Calculated properties

LaAuSn (P63mc) / r²SCAN+rVV10 / unit cell volume (6 atoms) 155.5 Å³ / volume per atom 25.91 Å³
Cr6Pt (C2/m) / r2SCAN / unit cell volume (14 atoms) 208.0 Å³